DFT results

We ran DFT (r2SCAN) on Ba2MgO2Cl2 [I4/mmm, #139] and found that its electron density-of-states effective mass is 0.53 m_e, its effective conduction band density of states (300 K) is 9.7e+18 cm^-3, its energy of the next conduction band above the lowest one is 0.66 eV, its hole mass is 2.5 m_e, its density-of-states mass m_d* for holes is 4.1 m_e and its effective DOS N_v (T = 300 K) is 2.1e+20 cm^-3.
We ran hybrid DFT (HSE06) on Sb3AsS6 [Pmc2_1, #26] and found that its theoretical minimum direct band gap is 1.47 eV.
When KNaN [C2/m, #12] is calculated with r²SCAN+rVV10, the worst-axis resistivity scaling figure of merit ρ_0 × λ is 203 ×10⁻¹⁶ Ω m².
We ran DFT (r2SCAN) on Mg2Al3CrS8 [R-3m] (at 300 K) and found that its 50% thermal conductivity accumulation frequency is 69 cm⁻¹ and its 90% thermal conductivity accumulation frequency is 211 cm⁻¹.
When DyCuGe [P6_3mc, #186] is calculated with rev-vdW-DF2, the formation energy from the elements is -0.7 eV/atom.
Experiment gives La6WO12 (phase not stated) a formation enthalpy of -6412 kJ/mol. We ran DFT (r2SCAN) on La6WO12 [R-3] and found that its formation energy from the elements is -3.5 eV/atom.
We ran PET-MAD-S 1.6 (machine-learned potential) on InAl6P6As [R3m, #160] and found that its lowest optical phonon frequency at Γ (imaginary shown as negative) is 42.23 cm⁻¹.
We ran DFT (r2SCAN) on LuNiGe [Pnma, #62] and found that its plasma energy is 3.80 eV, its root-mean-square Fermi velocity is 4.51 ×10⁵ m/s, its ρ_0 × λ is 16.2 ×10⁻¹⁶ Ω m², its lowest free-carrier plasma energy is 3.25 eV, its max. plasma freq. is 4.63 eV and its resistivity scaling figure of merit ρλ for the best axis is 10.5 ×10⁻¹⁶ Ω m².
When CeScO2Se [P4mm, #99] is calculated with r²SCAN shifted to the HSE06 gap, the zero-frequency electronic refractive index is 2.06, the electronic dielectric constant is 4.24, the index of refraction at 589 nm is 2.11, the Δn(λ → ∞) is 0.014, the 589 nm birefringence is 0.016 and the Abbe number is 31.
We ran DFT (r2SCAN) on Cu2Si [Cmmm, #65] and found that its 3d-projected local density of states at the Fermi level per eV per copper atom is 0.093 and its 3p-projected local density of states at the Fermi level per eV per silicon atom is 0.31.
When FeCoIrZn [F-43m, #216] is calculated with r²SCAN + SOC, the orbital magnetic moment of iron with spins along the a axis is 0.071 Bohr magnetons, the orbital magnetic moment of cobalt with spins along the a axis is 0.037 Bohr magnetons, the orbital magnetic moment of iridium with spins along the a axis is 0.021 Bohr magnetons and the orbital magnetic moment of zinc with spins along the a axis is 0.004 Bohr magnetons.
When Au4In3Sb [Pmm2, #25] is calculated with hybrid DFT (HSE06) (remark: doubtful: it relaxed to a cell whose proportions differ from the given one's by over 8%), the near-Fermi-level density of states (DOS, window half-width ≈ 0.4 eV) is 0.310 states/eV per atom.
We ran DFT (r2SCAN) on ordered Cd0.125Zn0.875O [P3m1, #156] (+2% biaxial strain parallel to (11-20), zero out-of-plane strain) and found that its ⟨σ_∥⟩ (tension positive) is 5.845 GPa.
We ran hybrid DFT (HSE06) on a nitrogen–gallium defect pair (N_{O}–Ga_{Al}) in corundum (aluminium oxide) and found that its complex binding energy for Fermi level in the middle of the gap (> 0 is attractive) is 0.33 eV and its complex binding energy for neutral defects (> 0 is attractive) is 0.11 eV.
We ran r²SCAN+rVV10 shifted to the HSE06 gap on Sb2AsSe2 [C2/m, #12] and found that its 589 nm refractive index along an indicatrix axis inclined at 3° to a is 3.96, its refractive index at 589 nm approximately along c* is 4.82 and its refractive index for 589 nm light polarised parallel to the b-axis is 5.74.
We ran r²SCAN+rVV10 shifted to the HSE06 gap on AgBiO2 [P21/m] and found that its theoretical absorption onset relative to the band gap is 0.66 eV, its direct optical absorption onset E_onset at 10 μm⁻¹ is 3.38 eV, its direct-transition absorption coefficient α(589 nm) is 0.00 per μm and its η_max of an ideal 0.5 μm thick solar cell (direct transitions only) is 4.4 %.
We ran r²SCAN + SOC on Fr2LiLuI6 [Fm-3m] and found that its spin-splitting energy ΔE (VB) is 0.00 meV, its valence-band spin-splitting coefficient α is 0.00 eV Å, its conduction-band spin splitting is 0.00 meV and its conduction-band spin-splitting constant α is 0.00 eV Å.
When L12-ordered Ni3Co is calculated with DFT (r2SCAN) (remark: without LO-TO splitting), the top zone-centre optical mode is 292 cm⁻¹.
When Ca2ZrSi4O12 [P2_1/m, #11] (T = 300 K) is calculated with DFT (r2SCAN), the grain-interior phonon thermal conductivity parallel to a at 100 nm grain size is 1.7 W/(m·K), the b-axis lattice thermal conductivity of a single 100 nm grain is 1.7 W/(m·K) and the c-axis κ_ph within one 100 nm crystallite is 1.8 W/(m·K).
We ran DFT (r2SCAN) on SmScSi [I4/mmm] and found that its minimum scandium–silicon bond distance d_min is 2.88 Å and its minimum samarium–silicon bond distance d_min is 3.13 Å.
When Ba5Zn2(BO3)4F2 [C2/c, #15] is calculated with DFT (r2SCAN), the highest polar LO phonon frequency is 1373 cm⁻¹.
We ran r²SCAN+rVV10 on Nb2WS6 [C2/m] and found that its main component V_zz of the EFG tensor at W is -21.0 ×10²¹ V/m², its tungsten electric field gradient (EFG) asymmetry parameter is 0.43, its main component V_zz of the EFG tensor at Nb is -6.14 ×10²¹ V/m², its niobium electric field gradient (EFG) asymmetry parameter is 0.21, its abs(C_Q) for Nb is 47.5 MHz and its highest-frequency Nb NQR line is 7.89 MHz.
We ran r²SCAN+rVV10 on Ba2RuZnN [P4/mmm, #123] (remark: metallic, and in good metals electrons carry most of the heat) and found that its Pugh ratio (K/G) is 2.04, its speed of longitudinal sound waves is 4.11 km/s, its transverse speed of sound is 2.24 km/s, its Debye-averaged speed of sound is 2.50 km/s, its Debye temperature θ_D is 255 K and its minimum phonon thermal conductivity is 0.56 W/(m·K).
When interstitial Sc in Sc2S3 [C2/m] (in the growth that favours it most) is calculated with r²SCAN with HSE06 band edges, the E_form (E_F at midgap) is -1.97 eV.
We ran hybrid DFT (HSE06) on YAg5Te4 [Immm, #71] and found that its theoretical E_gap is 0.7 eV.
When FrTaSiS5 [P-1] is calculated with r²SCAN+rVV10 shifted to the HSE06 gap, the theoretical absorption onset relative to the band gap is 0.12 eV, the direct optical absorption onset E_onset at 10 μm⁻¹ is 1.97 eV and the η_max of an ideal 0.5 μm thick solar cell (direct transitions only) is 26.8 %.
We ran hybrid DFT (HSE06) on a vacancy–magnesium defect pair (V_{In}–Mg_{Zn}) in indium gallium zinc oxide (InGaZnO4) [P2/m, #10] (alloy with ordered site occupancy) (remark: the host may rearrange around Mg_Zn–v_In(0); Mg_Zn–v_In(-2) can rearrange into a lower defect; Mg_Zn–v_In can rearrange into a lower defect) and found that its E(2-/0) - E_VBM is 1.24 eV and its E_CBM - E(2-/0) is 1.74 eV.
When SrCaV(PO4)2 [P-1] is calculated with r²SCAN+U, the incompressibility is 81 GPa.
When the (110) surface of B2 RhGa [Pm-3m] (6.4 Å film) is calculated with WC, the E_vac − E_F is 4.7 eV.
We ran DFT (r2SCAN) on PdPtAu6 [P4/mmm] and found that its bare intraband plasma frequency ħω_p is 6.97 eV, its ħω of the lowest plasmon is 23.72 eV, its plasmonic quality factor −ε_1/ε_2 at 633 nm is 0.50, its solar absorptance α_s (opaque) is 34 %, its T_vis of a 10 nm film is 31 % and its energy width ΔE of the hyperbolic window is 0.00 eV.
We ran hybrid DFT (HSE06) on a silver monovacancy (V_{Ag}) in AgCdAlTe3 [Cm, #8] and found that its E(-/0) - E_VBM is 0.08 eV and its E_CBM - E(-/0) is 1.24 eV.
When PdAgCuS4 [Imma, #74] is calculated with MACE-MPA-0 (machine-learned potential), the formation energy from the elements is -0.1 eV/atom.